Simulation summary

GdCuPb [No. 194] / SevenNet-l3i5 (machine-learned potential) / cell volume: 140.4 Å³ / number of formula units Z: 2
Si / PW91 / volume of the unit cell (8 atoms): 163.5 Å³ / volume per atom: 20.44 Å³
BeAs2 [C2/c] / HSE06 / cell volume V: 898.9 Å³ / number of formula units Z: 16 / volume per atom: 18.73 Å³
Ba2Cu3AgO4 [No. 12] / r2SCAN / cell volume V (Z = 2): 340.4 Å³ / volume per atom: 17.02 Å³
CdHg4S5 [I-4] / PET-OMAD-S (machine-learned potential) / unit-cell volume: 504.0 Å³ / number of formula units Z: 2
RhCuAl2 [No. 123] / PBEsol / cell volume (Z = 1): 52.12 Å³ / volume per atom: 13.03 Å³
NbWO4 [No. 65] / PBE / unit cell volume: 139.8 Å³ / number of atoms in the cell: 12
MnFe2PtNi4 [No. 38] / r2SCAN+rVV10 / cell volume (Z = 2): 190.3 Å³
Si3GeO8 [No. 18] / HSE06 / conventional cell volume (24 atoms): 366.1 Å³
TaInF6 [No. 225] / r2SCANh / cell volume (32 atoms): 824.1 Å³ / volume per atom: 25.75 Å³
vacancy-ordered double perovskite Cs2TeI6 / OFR2 / unit-cell volume (36 atoms): 1574 Å³ / volume per atom: 43.72 Å³
SnGe2C [Pmm2] / WC / cell volume: 76.20 Å³ / number of formula units Z: 1